ZrBeB$_4$ (space group Cmmm) / LDA / reflectance at a wavelength of 58.4 nm from time-dependent density functional theory 29.2 % / reflectance at a wavelength of 30.4 nm from time-dependent density functional theory 3.01 % / absorption length at 58.4 nm (TDDFT) 10.1 nm / absorption length at 30.4 nm (TDDFT) 12.2 nm
Ba$_2$AlNbO$_6$ (space group Fm-3m) / LDA / reflectance at a wavelength of 58.4 nm from time-dependent density functional theory 20.8 % / reflectance at a wavelength of 30.4 nm from time-dependent density functional theory 1.51 % / absorption length at 58.4 nm (TDDFT) 4.3 nm / absorption length at 30.4 nm (TDDFT) 17.5 nm
WAlB (space group Cmcm) / r²SCAN / reflectance at a wavelength of 58.4 nm from time-dependent density functional theory 28.9 % / reflectance at a wavelength of 30.4 nm from time-dependent density functional theory 0.14 % / absorption length at 58.4 nm (TDDFT) 10.2 nm / absorption length at 30.4 nm (TDDFT) 34.9 nm
Mg$_2$Ir$_5$BeB$_2$ (space group P4/mbm) / r²SCAN / reflectance at a wavelength of 58.4 nm from time-dependent density functional theory 24.1 % / reflectance at a wavelength of 30.4 nm from time-dependent density functional theory 1.64 % / absorption length at 58.4 nm (TDDFT) 6.2 nm / absorption length at 30.4 nm (TDDFT) 14.6 nm